First-principles data

Formula, Space group, Functional, Result, expt.
Ga4V2O9, P-3c1, r2SCAN+U, V(300 K) 9.96 Å3/atom; density ρ at T = 300 K 5.83 g/cm^3; static-lattice bulk modulus 231 GPa; inverse compressibility at 0 K 224 GPa; inverse compressibility at 300 K 222 GPa; Cp(300 K) 285 J/(mol K), -
Ba₈RhCu₂, No. 12, r2SCAN+rVV10, energy above hull (E_hull) 60 meV per atom; atomization energy per atom 2.93 eV per atom; electronic DOS g(EF) 0.60 per eV per atom; bare linear specific-heat coefficient γb 15.6 mJ/(mol K²); ρ_calc 4.16 g/cm^3, -
CoPt₂Sn₄, No. 166, DFT-r2SCAN, energy above hull (E_hull) 57 meV per atom; atomization energy per atom 4.48 eV per atom; electronic DOS g(EF) 0.33 per eV per atom; bare linear specific-heat coefficient γb 5.46 mJ/(mol K²); ρ_calc 10.68 g/cm^3; ΔHf (incl. SOC) -0.303 eV per atom, -
CaPt₄In, No. 216, DFT-r2SCAN, energy above hull (E_hull) 41 meV per atom; atomization energy per atom 5.27 eV per atom; electronic DOS g(EF) 0.35 per eV per atom; bare linear specific-heat coefficient γb 4.92 mJ/(mol K²); ρ_calc 14.19 g/cm^3; ΔHf (incl. SOC) -0.704 eV per atom, -
PrAsO₄, No. 88, DFT-r2SCAN, CV at 50 K 16.8 J/(mol K); CV at 100 K 48.6 J/(mol K); CV at 200 K 88.8 J/(mol K); CV at 298 K 110.4 J/(mol K); CV at 600 K 136.2 J/(mol K); CV at 1000 K 144.6 J/(mol K), -
Mn₂Ni₃Ga, No. 164, DFT-r2SCAN, energy above hull (E_hull) 16 meV per atom; atomization energy per atom 4.22 eV per atom; electronic DOS g(EF) 0.75 per eV per atom; bare linear specific-heat coefficient γb 10.56 mJ/(mol K²); ρ_calc 8.11 g/cm^3, -
MgCuIn, No. 216, DFT-r2SCAN, lowest zone-center optical phonon frequency (negative if imaginary) 154.0 1/cm; mean linear expansion coefficient α at 300 K 16.92 ppm/°C; Gruneisen gamma at 300 K 1.622; heat capacity Cp at 300 K 73.92 J/(mol K); entropy at 298.15 K 109.47 J/(mol K), -
Ni₃RhAl₄, No. 123, "r2SCAN, harmonic", ratio of the frequencies just above and just below the lowest phonon gap in r2SCAN (1 for a gapless spectrum) 1.21; r2SCAN zero-point vibrational energy 44.2 meV per atom; r²SCAN-calculated S_vib at 298 K 200.8 J/(mol K), -
BaZrO3, I4/mcm, DFT-r2SCAN, vibrational contribution to the entropy at 50 K 11.5 J/(mol K); vibrational contribution to the entropy at 100 K 38.5 J/(mol K); vibrational contribution to the entropy at 200 K 89.0 J/(mol K); vibrational contribution to the entropy at 298 K 128.0 J/(mol K); vibrational contribution to the entropy at 600 K 206.5 J/(mol K); vibrational contribution to the entropy at 1000 K 268.0 J/(mol K), "BaZrO3 (cubic, Pm-3m): standard entropy = 124.7 J/(mol K) (298 K)"
SrNiAgZn, No. 160, PBEsol+DMFT, γel 5.180 mJ/(mol K²), -
La3Te2S, P-3m1, r2SCAN+rVV10, energy above hull (E_hull) 22 meV per atom; atomization energy per atom 5.49 eV per atom; electronic DOS g(EF) 0.66 per eV per atom; bare linear specific-heat coefficient γb 9.30 mJ/(mol K²); ρ_calc 6.34 g/cm^3; ΔHf (incl. SOC) -2.024 eV per atom, -
USeS, No. 62, DFT-r2SCAN, energy above hull (E_hull) 0.0 meV per atom; atomization energy per atom 5.38 eV per atom; electronic DOS g(EF) 0.016 per eV per atom; bare linear specific-heat coefficient γb 0.12 mJ/(mol K²); ρ_calc 8.66 g/cm^3; ΔHf (incl. SOC) -1.726 eV per atom, -
Cu₂CdSnTe₂S₂, No. 42, r2SCAN+rVV10, energy above hull (E_hull) 58 meV per atom; atomization energy per atom 3.37 eV per atom; electronic DOS g(EF) 0.007 per eV per atom; bare linear specific-heat coefficient γb 0.128 mJ/(mol K²); ρ_calc 5.61 g/cm^3; ΔHf (incl. SOC) -0.335 eV per atom, -
Co₅Ge₇, No. 107, DFT-r2SCAN, energy above hull (E_hull) 34 meV per atom; atomization energy per atom 4.29 eV per atom; electronic DOS g(EF) 0.30 per eV per atom; bare linear specific-heat coefficient γb 8.5 mJ/(mol K²); ρ_calc 8.16 g/cm^3, -
cubic perovskite SrNbO₃, -, PBEsol+DMFT, γel 4.150 mJ/(mol K²), -
TiRuNiAl, No. 216, PET-OMAD-S (machine-learned potential), lowest zone-center optical phonon frequency (negative if imaginary) 191.7 1/cm; mean linear expansion coefficient α at 300 K 9.530 ppm/°C; Gruneisen gamma at 300 K 1.876; heat capacity Cp at 300 K 92.00 J/(mol K); entropy at 298.15 K 108.44 J/(mol K), -
TeSeO₄, No. 9, DFT-r2SCAN, CV at 50 K 30.0 J/(mol K); CV at 100 K 59.4 J/(mol K); CV at 200 K 96.0 J/(mol K); CV at 298 K 116.4 J/(mol K); CV at 600 K 138.6 J/(mol K); CV at 1000 K 145.2 J/(mol K), -
MoTeO6, R-3, DFT-r2SCAN, CV at 50 K 14.4 J/(mol K); CV at 100 K 51.2 J/(mol K); CV at 200 K 112.0 J/(mol K); CV at 298 K 144.8 J/(mol K); CV at 600 K 181.6 J/(mol K); CV at 1000 K 192.8 J/(mol K), -
Ta14NbIr, Cmmm, DFT-r2SCAN, energy above hull (E_hull) 16 meV per atom; atomization energy per atom 7.94 eV per atom; electronic DOS g(EF) 0.98 per eV per atom; bare linear specific-heat coefficient γb 37.0 mJ/(mol K²); ρ_calc 16.54 g/cm^3; ΔHf (incl. SOC) -0.132 eV per atom, -
MnCoAl₂, No. 123, PBEsol+DMFT, γel 29.824 mJ/(mol K²), -
Y₂Ni₂Ga, No. 71, DFT-r2SCAN, energy above hull (E_hull) 0.0 meV per atom; atomization energy per atom 4.63 eV per atom; electronic DOS g(EF) 0.57 per eV per atom; bare linear specific-heat coefficient γb 6.75 mJ/(mol K²); ρ_calc 6.60 g/cm^3, -
WTi3N4, Pmm2, PBEsol+DMFT, γel 21.352 mJ/(mol K²), -
YFeNi4, Cmmm, DFT-r2SCAN, energy above hull (E_hull) 0.0 meV per atom; atomization energy per atom 4.85 eV per atom; electronic DOS g(EF) 0.49 per eV per atom; bare linear specific-heat coefficient γb 6.90 mJ/(mol K²); ρ_calc 7.71 g/cm^3, -
Sr₆SeS₅, No. 12, r2SCAN+rVV10, vibrational contribution to the entropy at 50 K 40 J/(mol K); vibrational contribution to the entropy at 100 K 140 J/(mol K); vibrational contribution to the entropy at 200 K 305 J/(mol K); vibrational contribution to the entropy at 298 K 415 J/(mol K); vibrational contribution to the entropy at 600 K 619 J/(mol K); vibrational contribution to the entropy at 1000 K 770 J/(mol K), -